Computed values

monoclinic niobium(IV) oxide [P2_1/c, monoclinic] by r2SCAN -> total magnetic moment 0.00 μB/formula unit
hexagonal vanadium(II) oxide [P6_3/mmc, hexagonal] by HSE06+D3 -> total spin moment 0.00 μB per formula unit
trigonal Ca9Pb3O2 [P-3m1, trigonal] by r2SCAN -> magnetic moment per formula unit 0.00 μB
tetragonal Nb2Ir2GaSb [I-42d, tetragonal] by r2SCAN -> total magnetic moment 0.00 μB per formula unit
cubic YbNi4Zn [F-43m, cubic] by HSE06 (remark: doubtful; another spin order may be lower) -> magnetic moment 1.47 μB/formula unit
orthorhombic Fe2PdAl2B2 [Cmmm, orthorhombic] by HISS (remark: other calculations of this phase find no net moment) -> magnetic moment 4.09 μB/formula unit
ScIn2Fe3O9 [Cmc21] by PBE+U -> total magnetic moment per formula unit 0.00 μB
rhombohedral CsCo2PdBr8 [R-3, rhombohedral] by r2SCAN+U+rVV10 -> net magnetic moment 5.00 μB per formula unit
Fe3Pt5 [Cmmm] by r2SCAN -> magnetic moment 0.00 μB per formula unit
Ca4Ti4O11 [Pm] by r2SCAN+U -> total spin moment 0.00 μB/formula unit
rhombohedral lithium fluorosulfate [R-3, rhombohedral] by r2SCAN+rVV10 -> total spin moment 0.00 μB/formula unit
orthorhombic Mn2NiHgAl4 [Pmmm, orthorhombic] by r2SCAN (remark: another spin order may be lower) -> total magnetic moment per formula unit 5.68 μ_B
cubic RhIrAl2 [Fm-3m, cubic] by PBEsol -> magnetic moment 0.00 μB per formula unit
trigonal LiPbUCl6 [P-31c, trigonal] by r2SCAN+U -> total spin moment 3.00 μB per formula unit
triclinic MgFe4(PO4)4 [P1, triclinic] by r2SCAN+U -> total spin moment 0.00 μB/formula unit
monoclinic MoZr2Se3Te3 [Cm, monoclinic] by PBEsol (remark: not the ground state) -> net moment per formula unit 1.49 μB